{"compound": "hexagonal Ti4AlSnC2", "space_group": "P-6m2, No. 187", "method": "r²SCAN", "density [g/cm³]": 5.217, "mean distance to the nearest neighbour [Å]": 2.319, "lattice constant a [Å]": 3.110, "lattice constant c [Å]": 13.72, "mean distance from the Ti site to its 3 nearest neighbours [Å]": 2.121}